DFT-PBEsol gives LiBa2RuO6 [Fm-3m] a K0 of 97 GPa.
r²SCAN+rVV10 gives trigonal Y₃BiSe₂ [P3̄m1, no. 164] a K0 of 76 GPa.
r²SCAN+U gives monoclinic HfV₃O₉ [Cc, no. 9] a K0 of 37 GPa.
r²SCAN+U predicts that monoclinic Sr₂HfMoO₆ [P2₁/c, no. 14] has a K0 of 171 GPa.
r²SCAN+U gives trigonal BaMgVF₆ [P3̄1c, no. 163] a K0 of 66 GPa.
DFT (r2SCAN) gives hexagonal MgRu₆P₄ [P6̄m2, no. 187] a K0 of 246 GPa.
DFT (r2SCAN) predicts that monoclinic Ba₂La₄Mg₃HfTa₂O₁₈ [P2₁/c, no. 14] has a K0 of 146 GPa.
DFT (r2SCAN) gives monoclinic LaBiO₂Se [P2₁/m, no. 11] a K0 of 78 GPa.
r²SCAN+rVV10 gives Sr3Al2As4 [C2/c] a K0 of 51 GPa.
DFT (r2SCAN) predicts that monoclinic Ba₂Rh₂Si [C2/c, no. 15] has a K0 of 45 GPa.
r²SCAN+U predicts that orthorhombic CaNi₂Fe(PO₄)₃ [Imma, no. 74] has a K0 of 122 GPa.
DFT (r2SCAN) predicts that rhombohedral PdPt₂Sn₄ [R3̄m, no. 166] has a K0 of 118 GPa.